Computed values

According to PBEsol+SOC, Nb3Te2 (I4/mmm) has a phonon energy at 50% accumulation of the 77 K electrical resistivity of 14 meV. At the PBEsol+SOC level, Hf3N (P6322) shows a phonon energy at 50% accumulation of the 77 K electrical resistivity of 12 meV. According to DFT (r2SCAN), LaRuRhGa2 (I-4m2) has a phonon energy at 50% accumulation of the 77 K electrical resistivity of 10 meV. According to DFT (r2SCAN), KCu4S3 (P4/mmm) has a phonon energy at 50% accumulation of the 77 K electrical resistivity of 7.2 meV. According to DFT (r2SCAN), MgPtZn2 (I4/mmm) has a phonon energy at 50% accumulation of the 77 K electrical resistivity of 9.4 meV. At the DFT (r2SCAN) level, PdAl2 (Fm-3m) shows a phonon energy at 50% accumulation of the 77 K electrical resistivity of 12 meV. According to DFT (r2SCAN), As3Se2 (R-3m) has a phonon energy at 50% accumulation of the 77 K electrical resistivity of 9.6 meV. At the PBEsol+SOC level, YHf2N3 (P-3m1) shows a phonon energy at 50% accumulation of the 77 K electrical resistivity of 18 meV. According to DFT (r2SCAN), Sc3ZnO (Cmcm) has a phonon energy at 50% accumulation of the 77 K electrical resistivity of 14 meV. According to DFT (r2SCAN), Sm2InGe2 (P4/mbm) has a phonon energy at 50% accumulation of the 77 K electrical resistivity of 10 meV. According to PBEsol+SOC, TiAl3-type TaGa3 has a phonon energy at 50% accumulation of the 77 K electrical resistivity of 13 meV. According to PBEsol+SOC, TaW (Cmmm) has a phonon energy at 50% accumulation of the 77 K electrical resistivity of 17 meV.